DFT results

We ran r2SCAN+U+rVV10 on NaV3Br8 (R-3m) and found that its ΔHf is -1.23 eV per atom.

When gold tin antimonide (AuSnSb) (F-43m) is calculated with optB88-vdW, the bulk modulus is 62 GPa.

When Si0.79Zr0.16Al0.05O0.87N0.74 glass is calculated with r2SCAN+rVV10 (remark: a learned potential made the glass), the glass-limit thermal conductivity at 300 K from Cahill's formula is 1.3 W/m·K, the high-temperature limit of the Cahill-Pohl minimum thermal conductivity is 1.7 W/m·K, the compressional wave velocity is 7.65 km/s and the transverse speed of sound is 4.38 km/s.

When intermetallic Ni14RuIr (Amm2) is calculated with r2SCAN, the D(EF) with spin-orbit interaction is 1.17 per eV per atom and the E_coh (SOC) is 4.73 eV per atom.

When KPrO2(0001) on a V2O5(001) substrate is calculated with r2SCAN+rVV10, the W_sep is 0.910 J/m2, the shortest distance across the interface is 2.94 Å and the dipole-induced potential shift at the interface is -5.47 eV.

We ran the study of a defect (r2SCAN+rVV10, along one configuration coordinate) on As on Se's site in Zn3BeSe4 (I-42m) and found that its acceptor-related photoluminescence bandwidth (room temperature) is 0.32 eV and its defect Huang-Rhys factor S is 10.4.

When calcium titanium oxide (CaTi4O8) (P-1) is calculated with r2SCAN+U, the mean Ca on-site force constant is 116 N/m, the mean Ti on-site force constant is 327 N/m and the mean O on-site force constant is 201 N/m.

When TlAgBi2SnSe2S3 (R3m) is calculated with r2SCAN+rVV10, the calculated density is 7.23 g/cc, the decomposition energy (negative if stable) is 33 meV per atom and the cohesive energy is 3.29 eV per atom.

When barium platinum aluminum silicide (Ba2Pt6AlSi) (R-3m) is calculated with r2SCAN, the bare conduction-electron plasma energy Ep is 3.17 eV, the minimum unscreened ħω_p over polarizations is 1.59 eV, the energy of the lowest plasmon mode is 19.77 eV, the solar absorptance at zero transmittance is 46 %, the daylight transmission at 10 nm thickness is 26 % and the spectral extent of optical hyperbolicity is 0.00 eV.

When MgGdPtGe2 (I-4m2) is calculated with SevenNet-l3i5 (machine-learned potential), the mean atomic volume is 19.3 Å³/atom.

We ran r2SCAN on yttrium indium germanide (Y5InGe2) (I4/mcm) and found that its theoretical energy band gap is 0.00 eV.

We ran r2SCAN+rVV10 on YAsSe4 (P-1) and found that its ratio of bulk modulus to shear modulus is 1.71, its P-wave velocity VP is 2.79 km/s, its vt is 1.60 km/s, its Debye velocity is 1.78 km/s, its characteristic Debye temperature Θ is 175 K and its theoretical minimum κL is 0.37 W/m·K.

We ran PBEsol on the Sr3MgZr4(AsO4)8 (20-1) surface (Cm) and found that its surface formation energy is 0.57 J/m2.

We ran r2SCAN on iseite (Mn2Mo3O8) (remark: without scattering by spins) and found that its r2SCAN phonon thermal conductivity in the a direction at 300 K from Boltzmann transport theory is 12.32 W/m·K, its κL along b at 300 K (r2SCAN, phonon BTE) is 12.32 W/m·K, its κL along c at 300 K (r2SCAN-BTE) is 6.35 W/m·K, its mean κ_lat at 300 K with no phonon–isotope scattering (r2SCAN phonon BTE) is 10.51 W/m·K and its r2SCAN-BTE phonon thermal conductivity at 300 K, maximised over all directions is 12.32 W/m·K.

When hafnium niobium indium carbide (HfNbInC) (P-3m1) is calculated with r2SCAN (remark: metallic, and in good metals electrons carry most of the heat), the electronic thermal conductivity LσT at 300 K (Wiedemann–Franz) is 20 W/m·K, the ratio of bulk modulus to shear modulus is 1.45, the P-wave velocity VP is 5.45 km/s, the vt is 3.27 km/s, the Debye velocity is 3.61 km/s, the characteristic Debye temperature Θ is 421 K and the theoretical minimum κL is 1.0 W/m·K.

We ran r2SCAN on intermetallic YPdPt2 (P4/mmm) (remark: metallic, and in good metals electrons carry most of the heat) and found that its electronic thermal conductivity LσT at 300 K (Wiedemann–Franz) is 56 W/m·K, its ratio of bulk modulus to shear modulus is 2.54, its P-wave velocity VP is 4.26 km/s, its vt is 2.17 km/s, its Debye velocity is 2.43 km/s, its characteristic Debye temperature Θ is 280 K and its theoretical minimum κL is 0.72 W/m·K.